- Ag2CuTeSe4 (space group I-4, No. 82): r2SCAN+rVV10 imaginary part of the interband dielectric function at 0.5 eV 10, imaginary part of the interband dielectric function at 0.75 eV 5.1, imaginary part of the interband dielectric function at 1 eV 6.8, imaginary part of the interband dielectric function at 1.25 eV 7.1, imaginary part of the interband dielectric function at 1.5 eV 18, imaginary part of the interband dielectric function at 2 eV 12
- SrAu3Al4 (space group P4/mmm, No. 123): r2SCAN meta-GGA R(450 nm) 34 %, R(550 nm) 60 %, R(633 nm) 74 %, R(650 nm) 75 %
- CuGaTe2 (copper gallium ditelluride) (space group R3m, No. 160): r2SCAN+rVV10 N(EF) with SOC 0.15 per eV per atom
- wurtzite MgSe (space group P63mc), Pt substituting for Mg, 1 in 24: TASK total spin magnetic moment of the cell 1.991 Bohr magnetons, largest on-site spin moment 1.096 Bohr magnetons
- Al7P2As3Sb2 (space group Cm, No. 8): OFR2 (remark: doubtful: it includes the strain energy of another functional's geometry) formation energy per atom -0.4 eV atom⁻¹
- TiCo4In (space group F-43m): r2SCAN meta-GGA magnetization 0.92 T, spin polarisation at the Fermi level -33 %
- C11H9ClO4 (space group P21, No. 4): r2SCAN+rVV10 Cl 3p electron count per atom (filled states) 5.0, barycentre of the filled part of the Cl 3p band referenced to the valence band edge Ev -3.84 eV
- Lu2Ti4O11 (space group C2/c, No. 15), chromium-for-titanium substitution (Cr_Ti), on the 8f position with (x, y, z) = (0.11, 0.02, 0.82): r2SCAN with HSE06 band edges (remark: further charges may be stable) no-phonon line energy for electron trapping by the defect in charge state +1 2.64 eV, lattice relaxation energy for electron capture by the +1 charge state 0.98 eV, mean energy of the phonons coupled to electron capture by a center of charge +1 79 meV, lower-bound estimate of the Huang–Rhys parameter S for electron trapping in charge state +1 12.4, classical nonradiative multiphonon (NMP) barrier for electron capture in charge state +1 0.70 eV, PL band maximum ħω_max for radiative capture of a CBM electron in charge state +1 1.66 eV